cubic perovskite strontium chromite in No. 221, (100) surface, top layer SrO, then CrO₂
functional: r²SCAN
work function φ: 2.70 eV

Sc₅TiNi₆ in No. 71
functional: r²SCAN
EFG tensor eigenvalue Vzz for Ti: -0.52 ×10²¹ V/m²
EFG asymmetry parameter η at the Ti site: 0.53
Ti quadrupolar coupling constant CQ (absolute value): 3.10 MHz
Ti NQR frequency ν_NQR (highest line): 0.645 MHz

Ca₃Mo₂O₇ in No. 139, on the lattice of Ca3Mn2O7
functional: HSE
near-Fermi-level density of states (DOS, window half-width ≈ 0.4 eV): 0.285 states/eV per atom

HfNb₂MoC₄ in No. 12, (010) surface, 7.9 Å film
functional: HSE12s
work function φ: 3.66 eV